Computed values

At the HSE06 level, Mg6SeTe5 in No. 146 (under biaxial strain of +1% in the (10-10) plane) shows a lowest ω_opt(Γ) (< 0 if imaginary) of 43.88 cm^-1. At the HSE06 level, Be5STe4 in R3m (-1% biaxial strain in the (10-10) plane) shows a lowest ω_opt(Γ) (< 0 if imaginary) of 50.82 cm^-1. According to PBEsol, Al3PtRhRu in No. 38 has a lowest ω_opt(Γ) (< 0 if imaginary) of 110.9 cm^-1. According to r2SCAN+D3(BJ), montroydite (HgO) in No. 62 (shear strain of +3.38% between the [100] and [001] directions) has a lowest ω_opt(Γ) (< 0 if imaginary) of 36.26 cm^-1. According to PET-OMAD-S (machine-learned potential), Al3RhTi2 in No. 156 has a lowest ω_opt(Γ) (< 0 if imaginary) of 77.31 cm^-1. At the rev-vdW-DF2 level, h-Al2Ti shows a lowest ω_opt(Γ) (< 0 if imaginary) of 211.3 cm^-1. According to MACE-MPA-0 (machine-learned potential), AuRbS in No. 63 (remark: doubtful: it relaxed to a cell whose proportions differ from the given one's by over 8%) has a lowest ω_opt(Γ) (< 0 if imaginary) of 25.81 cm^-1. According to PET-MAD-S 1.6 (machine-learned potential), V2PdAsS4 in P-3m1 has a lowest ω_opt(Γ) (< 0 if imaginary) of 32.41 cm^-1.